DFT results

Within hybrid DFT (HSE06), RbLiTcCl6 (P-31c) is found to have a calculated VBM–CBM gap of 3.31 eV.
K2Pb2AsP (R3m) was studied in hybrid DFT (HSE06), where its calculated VBM–CBM gap equals 0.70 eV.